Simulation summary

compound & space group & functional & result \\
\hline
Sb2GaP3 & P-6m2 & r2SCAN+rVV10 & unit cell volume 148.0 Å³; number of formula units Z 1 \\
MgCu2SiTe4 & I-42m & DFT (PBEsol) & unit cell volume 437.1 Å³; number of formula units Z 2 \\
Sc₂BiSbO₈ & No. 71 & MACE-MPA-0 (machine-learned potential) & cell volume V (24 atoms) 307.9 Å³; volume per atom 12.83 Å³ \\
Co₂ReGa & No. 225 & DFT (PBEsol) & cell volume 195.7 Å³; number of formula units Z 4 \\
Lu₂B & No. 225 & HSE03 & volume of the unit cell 246.1 Å³; number of formula units Z 4; volume per atom 20.51 Å³ \\
SrInN & No. 129 & optB86b-vdW & unit cell volume 124.4 Å³; number of formula units Z 2; volume per atom 20.73 Å³ \\
ordered Nb₀.₇₅Ta₀.₂₅W₁.₅Mo₀.₅ & No. 71 & r2SCAN meta-GGA & volume of the unit cell (24 atoms) 394.2 Å³ \\
In₃Al₄P₂As₅ & No. 8 & DFT-LDA & unit-cell volume 663.0 Å³; number of atoms in the cell 28 \\
Al₃AsSb₂ & No. 119 & DFT (PBE) & unit-cell volume (12 atoms) 333.9 Å³ \\
MgTe & F-43m & r2SCAN meta-GGA & cell volume V 269.7 Å³; number of formula units Z 4; volume per atom 33.71 Å³ \\
Nd₂Zr₃O₉ & No. 2 & HSEsol & unit cell volume (Z = 2) 355.3 Å³ \\
Lu₂YO₃(OH)Se & No. 166 & optB86b-vdW & cell volume V (hexagonal axes) 765.2 Å³; number of formula units Z 6 \\